Calculated properties

At the the bands' velocities (r2SCAN, with PBEsol's spin-orbit correction) level, LaSbTeTh (R3m, No. 160) (spin-orbit: if heavy) shows a Drude plasma energy at the r2SCAN level, with any correction for the spin-orbit interaction of 4.18 eV.